Compound, Space group, System, Theory, Result, measured
GaAl3N3P, Amm2, at 6 GPa, DFT (PBEsol), min. optical phonon freq. at Γ (imag. as negative) 77.30 1/cm, -
MnAl, P4/mmm, at 10 GPa, DFT (PBEsol), unit cell dimension a 2.896 Å; unit cell dimension c 2.793 Å; mass density 5.805 g/cc; average nearest-neighbour interatomic distance 2.479 Å; minimum first-shell distance around Al 2.479 Å; distance from aluminum to the furthest atom in its first coordination sphere 2.479 Å, "MnAl (τ (L1_0), P4/mmm) at ambient pressure: density 5.2 g/cm³; MnAl (τ, tetragonally distorted CsCl type, P4/mmm) at ambient pressure: a = 2.77, c = 3.54 Å"